DFT results

Task: estimate the r²SCAN+rVV10 result for silver bismuth tin telluride (Ag3Bi2SnTe6) (space group C2/m).
Answer: product of resistivity and electron mean free path along the least favourable axis 52.8 ×10⁻¹⁶ Ω m²

Q: What does r2SCAN give for HfTi2Mo (space group Immm)?
A: The product of resistivity and electron mean free path along the least favourable axis is 17.1 ×10⁻¹⁶ Ω m².

Task: estimate the r2SCAN result for the Mg-Zr-In compound Mg3Zr2In3 (space group Pmmm).
Answer: product of resistivity and electron mean free path along the least favourable axis 22.9 ×10⁻¹⁶ Ω m²

Q: What does r2SCAN give for CrRh5As (space group P4/mmm)?
A: The product of resistivity and electron mean free path along the least favourable axis is 15.5 ×10⁻¹⁶ Ω m².

Q: What does r2SCAN give for Ca2In7Sn2 (space group C2/m)?
A: The product of resistivity and electron mean free path along the least favourable axis is 18.7 ×10⁻¹⁶ Ω m².

Q: What does r2SCAN give for cobalt chromium telluride (CoCrTe6) (space group R-3)?
A: The product of resistivity and electron mean free path along the least favourable axis is 44.9 ×10⁻¹⁶ Ω m².

Task: estimate the r2SCAN result for the Zr-Co-Al compound ZrCoAl3 (space group Pnma).
Answer: product of resistivity and electron mean free path along the least favourable axis 33.3 ×10⁻¹⁶ Ω m²

Q: What does r2SCAN give for the V-Pd-Ga compound V2Pd9Ga (space group P4/mmm)?
A: The product of resistivity and electron mean free path along the least favourable axis is 47.2 ×10⁻¹⁶ Ω m².